Simulation summary

r²SCAN run on Al3 Pd2 Ti3 (Immm, no. 71) finished: convex hull distance ΔE_hull = 36 meV per atom, cohesive energy (E_coh) = 4.72 eV atom⁻¹, total density of states (TDOS) at EF = 0.52 per eV per atom, bare Sommerfeld coefficient = 9.84 mJ/(mol K²), density = 5.83 g/cm³
r²SCAN run on Ca2Pt2Al3Sn (Cm) finished: convex hull distance ΔE_hull = 60 meV per atom, cohesive energy (E_coh) = 4.60 eV atom⁻¹, total density of states (TDOS) at EF = 0.36 per eV per atom, bare Sommerfeld coefficient = 6.72 mJ/(mol K²), density = 6.80 g/cm³, E_form (SOC) = -0.900 eV atom⁻¹
r²SCAN run on ZrCoAl (P-62m) finished: convex hull distance ΔE_hull = 9 meV per atom, cohesive energy (E_coh) = 5.18 eV atom⁻¹, total density of states (TDOS) at EF = 0.58 per eV per atom, bare Sommerfeld coefficient = 4.14 mJ/(mol K²), density = 6.22 g/cm³
r2SCAN+rVV10 run on Ba1 Mn2 Sb2 (I4/mmm, no. 139) finished: phonon entropy at 50 K = 35.5 J/(mol K), phonon entropy at 100 K = 89.0 J/(mol K), phonon entropy at 200 K = 163.5 J/(mol K), phonon entropy at 298 K = 211.0 J/(mol K), phonon entropy at 600 K = 296.5 J/(mol K), phonon entropy at 1000 K = 360.0 J/(mol K)
r²SCAN run on Ba2 Ge1 Si2 (C2/m, no. 12) finished: convex hull distance ΔE_hull = 103 meV per atom, cohesive energy (E_coh) = 3.92 eV atom⁻¹, total density of states (TDOS) at EF = 0.39 per eV per atom, bare Sommerfeld coefficient = 4.65 mJ/(mol K²), density = 4.61 g/cm³
r2SCAN+rVV10 run on Br2 Pd1 Se6 (P-1, no. 2) finished: Cv(50 K) = 99.9 J/(mol K), Cv(100 K) = 162.0 J/(mol K), Cv(200 K) = 203.4 J/(mol K), Cv(298 K) = 214.2 J/(mol K), Cv(600 K) = 222.3 J/(mol K), Cv(1000 K) = 223.2 J/(mol K)
r²SCAN run on C1 Ga1 Mn1 Y2 (P4/mmm, no. 123) finished: cohesive energy (E_coh) = 4.91 eV atom⁻¹, total density of states (TDOS) at EF = 0.39 per eV per atom, bare Sommerfeld coefficient = 4.60 mJ/(mol K²), density = 5.46 g/cm³
r²SCAN run on Cr1 Ni2 Rh1 (Pmm2, no. 25) finished: convex hull distance ΔE_hull = 71 meV per atom, cohesive energy (E_coh) = 4.56 eV atom⁻¹, total density of states (TDOS) at EF = 0.98 per eV per atom, bare Sommerfeld coefficient = 9.28 mJ/(mol K²), density = 9.50 g/cm³
r²SCAN run on O8 Pd4 Sr1 (R-3m, no. 166) finished: Cv(50 K) = 38 J/(mol K), Cv(100 K) = 92 J/(mol K), Cv(200 K) = 191 J/(mol K), Cv(298 K) = 247 J/(mol K), Cv(600 K) = 302 J/(mol K), Cv(1000 K) = 316 J/(mol K)
r²SCAN run on As1 S2 Sn1 Y4 (Imma, no. 74) finished: convex hull distance ΔE_hull = 61 meV per atom, cohesive energy (E_coh) = 5.34 eV atom⁻¹, total density of states (TDOS) at EF = 0.29 per eV per atom, bare Sommerfeld coefficient = 5.52 mJ/(mol K²), density = 5.22 g/cm³, E_form (SOC) = -1.777 eV atom⁻¹
r²SCAN run on As2 Ca2 Rh1 (C2/m, no. 12) finished: convex hull distance ΔE_hull = 85 meV per atom, cohesive energy (E_coh) = 4.13 eV atom⁻¹, total density of states (TDOS) at EF = 0.39 per eV per atom, bare Sommerfeld coefficient = 4.60 mJ/(mol K²), density = 5.13 g/cm³
r2SCAN+rVV10 run on Ag1 Br2 Se6 (P-1, no. 2) finished: convex hull distance ΔE_hull = 15 meV per atom, cohesive energy (E_coh) = 2.59 eV atom⁻¹, total density of states (TDOS) at EF = 0.14 per eV per atom, bare Sommerfeld coefficient = 2.97 mJ/(mol K²), density = 5.13 g/cm³
r²SCAN run on C1 La4 O1 S2 (P2/m, no. 10) finished: convex hull distance ΔE_hull = 44 meV per atom, cohesive energy (E_coh) = 6.05 eV atom⁻¹, total density of states (TDOS) at EF = 0.39 per eV per atom, bare Sommerfeld coefficient = 7.36 mJ/(mol K²), density = 6.04 g/cm³
r2SCAN+rVV10 run on ordered BaAuAs0.5P0.5 (P-6m2, no. 187) finished: convex hull distance ΔE_hull = 6 meV per atom, cohesive energy (E_coh) = 4.17 eV atom⁻¹, total density of states (TDOS) at EF = 0.06 per eV per atom, bare Sommerfeld coefficient = 0.42 mJ/(mol K²), density = 8.17 g/cm³, E_form (SOC) = -1.057 eV atom⁻¹
PBEsol+DMFT run on CuAl2-type iron digermanide (FeGe2) finished: electronic specific heat coefficient Cel/T = 32.55 mJ/(mol K²)
PET-MAD, harmonic, at constant volume, on a structure that the potential relaxed and DFT didn't run on Ge3 Rh3 Ta1 (Pnma, no. 62) finished: constant-volume heat capacity CV at 298 K (MLIP, harmonic approximation) = 165.2 J/(mol K)
r2SCAN+rVV10 run on Cu1 Ga1 Hg2 Se4 (I-42m, no. 121) finished: phonon entropy at 50 K = 74.4 J/(mol K), phonon entropy at 100 K = 155.2 J/(mol K), phonon entropy at 200 K = 271.2 J/(mol K), phonon entropy at 298 K = 346.4 J/(mol K), phonon entropy at 600 K = 482.4 J/(mol K), phonon entropy at 1000 K = 584.0 J/(mol K)
PBEsol+DMFT run on Mo3 N4 V1 (P-6m2, no. 187), +2.4% shear strain between [0001] and [1-100] finished: electronic specific heat coefficient Cel/T = 8.416 mJ/(mol K²)
r²SCAN run on As2 Ni4 Ti1 (P4_2/mnm, no. 136) finished: convex hull distance ΔE_hull = 42 meV per atom, cohesive energy (E_coh) = 4.58 eV atom⁻¹, total density of states (TDOS) at EF = 0.70 per eV per atom, bare Sommerfeld coefficient = 11.55 mJ/(mol K²), density = 8.11 g/cm³
PBEsol+DMFT run on Ir1 La1 Ni2(11-20) (R3m, no. 160), 8.4 Å film finished: electronic specific heat coefficient Cel/T = 22.556 mJ/(mol K²)
r²SCAN run on Al6 Sc1 Zr5 (Immm, no. 71) finished: convex hull distance ΔE_hull = 59 meV per atom, cohesive energy (E_coh) = 4.98 eV atom⁻¹, total density of states (TDOS) at EF = 0.69 per eV per atom, bare Sommerfeld coefficient = 19.7 mJ/(mol K²), density = 4.77 g/cm³
PBEsol+DMFT run on Ca1 Co2 Sn2(1 0 0) (I4/mmm, no. 139), 6.3 Å film finished: electronic specific heat coefficient Cel/T = 32.310 mJ/(mol K²)
PBEsol run on Mg2Ge2PN3 (C2) finished: relative permittivity εr (electronic contribution, averaged over directions) = 6.723, linear CTE α_avg (300 K) = 4.696 ppm/°C, Grüneisen parameter at 300 K = 0.705, isobaric heat capacity at 300 K = 152.24 J/(mol K), entropy at 298.15 K = 145.68 J/(mol K), n_avg (long-wavelength limit, mean over directions) = 2.593
PBEsol run on YNiC2 (Amm2) finished: minimum optical phonon frequency ω_min at the Γ point (imaginary modes negative) = 199.8 cm-1, linear CTE α_avg (300 K) = 7.627 ppm/°C, Grüneisen parameter at 300 K = 1.377, isobaric heat capacity at 300 K = 76.24 J/(mol K), entropy at 298.15 K = 77.40 J/(mol K)